Calculated properties

PtCo5Mn2 (P4mm, no. 99) by DFT-r2SCAN (remark: another spin order may be lower) → net magnetisation per formula unit 16.57 Bohr magnetons
Cs2ReF2I4 (I4/mmm) by DFT-PBEsol (remark: another spin order may be lower) → magnetic moment 2.99 μB/formula unit
vacancy-ordered double perovskite SnRb2Cl6 by HSEsol → net magnetic moment 0.00 μB per formula unit
SrGa2Se4 (Cccm) by HSEsol → magnetic moment per formula unit 0.00 μB